Compound  Symmetry  Case  Method  Remark  Result
wurtzite-derived Mg₂N₃P  -  vacancy on the Mg sublattice (V_{Mg})  r²SCAN with HSE06 band edges  further charges may be stable  luminescence band width at 300 K for capture of an electron by the defect with charge -1 0.69 eV
Bi₆O₂₀P₄Sr  P1̄  Sn atom occupying a Bi lattice site (Sn_{Bi}), on the 2i (0.19, 0.7, 0.67) site  r²SCAN with HSE06 band edges  further charges may be stable  luminescence band width at 300 K for capture of an electron by the defect with charge 0 0.72 eV